First-principles data

Compound, Space group, Functional, E_hull [meV/atom], Crystal binding energy relative to isolated atoms [eV/atom], D(E_F) [per eV per atom], Band value of the electronic specific heat coefficient [mJ/(mol K²)], Density [g/cm^3]
intermetallic TiNbIn2, "P4/mmm, No. 123", r2SCAN meta-GGA, 33, 4.15, 0.49, 4.64, 8.01